First-principles data

[DFT-PBEsol] MgHg2Te3 (Imm2): volume of the conventional unit cell = 410.2 Å³, number of atoms in the cell = 12, volume per atom = 34.18 Å³
[MS2] CaP6 (Pm-3m): volume of the conventional unit cell = 200.7 Å³, number of atoms in the cell = 7
[DFT-PBEsol] antiperovskite Mn3HgN (remark: not the ground state): volume of the conventional unit cell (5 atoms) = 58.89 Å³
[DFT-r2SCAN] Er4Pd3Cu (Pmm2): volume of the conventional unit cell = 169.4 Å³, number of formula units Z = 1
[r2SCAN+rVV10] antiperovskite Sr3SnO (Pm-3m): volume of the conventional unit cell = 134.3 Å³, number of formula units Z = 1
[DFT-r2SCAN] Sc2AlN3 (P-3m1): volume of the conventional unit cell (Z = 1) = 62.34 Å³, volume per atom = 10.39 Å³
[DFT-PBEsol] Sr3Ni (P6322): volume of the conventional unit cell (Z = 2) = 309.6 Å³
[DFT-PBEsol] La3YSc2Se3S3 (Cm): volume of the conventional unit cell (24 atoms) = 539.3 Å³
[r2SCAN+rVV10] Ir3In (I4/mmm): volume of the conventional unit cell (8 atoms) = 123.0 Å³, volume per atom = 15.38 Å³
[r2SCAN+D3(BJ)-ATM] Zn2SnSiN4 (Pmn2_1): volume of the conventional unit cell (16 atoms) = 186.3 Å³, volume per atom = 11.64 Å³
[DFT-r2SCAN] TiCuSi (Pnma): volume of the conventional unit cell = 163.1 Å³, number of atoms in the cell = 12
[PET-MAD-S 1.6 (machine-learned potential)] ZrIrSi (P-62m): volume of the conventional unit cell = 149.4 Å³, number of formula units Z = 3
[EAM (force field)] TiW2Mo4Al (R3m): volume of the conventional unit cell (hexagonal axes) = 780.6 Å³, number of atoms in the cell = 48, volume per atom = 16.26 Å³
[MACE-MPA-0 (machine-learned potential)] Hf2ZrSiO8 (Amm2): volume of the conventional unit cell = 268.0 Å³, number of formula units Z = 2
[r2SCAN+rVV10] BaBrCl (P4/nmm): volume of the conventional unit cell (Z = 2) = 189.4 Å³
[DFT-r2SCAN] AlB2-type WB2: volume of the conventional unit cell = 26.25 Å³, number of atoms in the cell = 3